DFT results

Task: estimate the r²SCAN+rVV10 result for K3Sc3UTe8 (R-3m, rhombohedral).
Answer: total magnetic moment per formula unit 2.00 μB